At the r2SCAN+U level, KSrFeCmO6 (space group F-43m) shows a C_abs/V of a small sphere in water (400–700 nm) of 25 μm²/μm³ and a C_abs/V of a small sphere in water (700–1350 nm) of 5.7 μm²/μm³.
According to DFT (r2SCAN), Ta4ZnGeC2 (space group P-6m2) has a C_abs/V of a small sphere in water (400–700 nm) of 14 μm²/μm³ and a C_abs/V of a small sphere in water (700–1350 nm) of 4.7 μm²/μm³.
At the DFT (r2SCAN) level, CaPd3Cu8 (space group P3m1) shows a C_abs/V of a small sphere in water (400–700 nm) of 18 μm²/μm³ and a C_abs/V of a small sphere in water (700–1350 nm) of 5.6 μm²/μm³.
According to DFT (r2SCAN), ScNbFe4 (space group F-43m) has a C_abs/V of a small sphere in water (400–700 nm) of 12 μm²/μm³ and a C_abs/V of a small sphere in water (700–1350 nm) of 3.5 μm²/μm³.
According to DFT (r2SCAN), Sc2AuZn3 (space group Pmm2) has a C_abs/V of a small sphere in water (400–700 nm) of 24 μm²/μm³ and a C_abs/V of a small sphere in water (700–1350 nm) of 6.0 μm²/μm³.
According to DFT (r2SCAN), Ti4Ru5Sn (space group P4/mmm) has a C_abs/V of a small sphere in water (400–700 nm) of 6.6 μm²/μm³ and a C_abs/V of a small sphere in water (700–1350 nm) of 2.1 μm²/μm³.
At the DFT (r2SCAN) level, La2TiIr4Ga3 (space group P-4m2) shows a C_abs/V of a small sphere in water (400–700 nm) of 12 μm²/μm³ and a C_abs/V of a small sphere in water (700–1350 nm) of 4.8 μm²/μm³.
According to DFT (r2SCAN), ScMg5Ga6 (space group Immm) has a C_abs/V of a small sphere in water (400–700 nm) of 12 μm²/μm³ and a C_abs/V of a small sphere in water (700–1350 nm) of 2.3 μm²/μm³.
According to DFT (r2SCAN), Ga6Sn (space group P4/nbm) has a C_abs/V of a small sphere in water (400–700 nm) of 3.4 μm²/μm³ and a C_abs/V of a small sphere in water (700–1350 nm) of 1.1 μm²/μm³.
According to DFT (r2SCAN), Zr4PdAu (space group Cmmm) has a C_abs/V of a small sphere in water (400–700 nm) of 13 μm²/μm³ and a C_abs/V of a small sphere in water (700–1350 nm) of 3.9 μm²/μm³.
According to DFT (r2SCAN), TaNb6Al (space group Pm-3) has a C_abs/V of a small sphere in water (400–700 nm) of 12 μm²/μm³ and a C_abs/V of a small sphere in water (700–1350 nm) of 3.2 μm²/μm³.
According to DFT (r2SCAN), BaAl2 (space group C2/m) has a C_abs/V of a small sphere in water (400–700 nm) of 13 μm²/μm³ and a C_abs/V of a small sphere in water (700–1350 nm) of 5.6 μm²/μm³.
At the DFT (r2SCAN) level, Y2NiPt (space group Pmn2_1) shows a C_abs/V of a small sphere in water (400–700 nm) of 19 μm²/μm³ and a C_abs/V of a small sphere in water (700–1350 nm) of 5.3 μm²/μm³.
At the DFT (r2SCAN) level, Ca2HfNbN4 (space group P2/m) shows a C_abs/V of a small sphere in water (400–700 nm) of 5.4 μm²/μm³ and a C_abs/V of a small sphere in water (700–1350 nm) of 22 μm²/μm³.
According to DFT (r2SCAN), Ag6Zn4Al (space group Cmcm) has a C_abs/V of a small sphere in water (400–700 nm) of 15 μm²/μm³ and a C_abs/V of a small sphere in water (700–1350 nm) of 2.7 μm²/μm³.
According to DFT (r2SCAN), ZrNi9Zn2 (space group P4/mmm) has a C_abs/V of a small sphere in water (400–700 nm) of 15 μm²/μm³ and a C_abs/V of a small sphere in water (700–1350 nm) of 3.0 μm²/μm³.
At the DFT (r2SCAN) level, SrLaAu2 (space group P4/mmm) shows a C_abs/V of a small sphere in water (400–700 nm) of 37 μm²/μm³ and a C_abs/V of a small sphere in water (700–1350 nm) of 7.1 μm²/μm³.
According to DFT (r2SCAN), Ba2RhPtIn6 (space group Immm) has a C_abs/V of a small sphere in water (400–700 nm) of 16 μm²/μm³ and a C_abs/V of a small sphere in water (700–1350 nm) of 4.0 μm²/μm³.
At the DFT (r2SCAN) level, TiZnInGa (space group Pmmm) shows a C_abs/V of a small sphere in water (400–700 nm) of 11 μm²/μm³ and a C_abs/V of a small sphere in water (700–1350 nm) of 4.8 μm²/μm³.
According to DFT (r2SCAN), Zr5PtSb3 (space group P6_3/mcm) has a C_abs/V of a small sphere in water (400–700 nm) of 15 μm²/μm³ and a C_abs/V of a small sphere in water (700–1350 nm) of 4.8 μm²/μm³.
According to DFT (r2SCAN), Ca6PtZn5 (space group Cmmm) has a C_abs/V of a small sphere in water (400–700 nm) of 37 μm²/μm³ and a C_abs/V of a small sphere in water (700–1350 nm) of 4.2 μm²/μm³.
At the DFT (r2SCAN) level, TiNi4Al3 (space group P4/mmm) shows a C_abs/V of a small sphere in water (400–700 nm) of 14 μm²/μm³ and a C_abs/V of a small sphere in water (700–1350 nm) of 8.0 μm²/μm³.
At the DFT (r2SCAN) level, TaMoC (space group P4/nmm) shows a C_abs/V of a small sphere in water (400–700 nm) of 14 μm²/μm³ and a C_abs/V of a small sphere in water (700–1350 nm) of 5.4 μm²/μm³.
According to DFT (r2SCAN), Sr2Pd3AuSi4 (space group P-4m2) has a C_abs/V of a small sphere in water (400–700 nm) of 30 μm²/μm³ and a C_abs/V of a small sphere in water (700–1350 nm) of 6.7 μm²/μm³.